V2Mo2Al3 (space group R-3m); r²SCAN-L; cell volume V (hexagonal axes) 303.9 Å³; number of formula units Z 3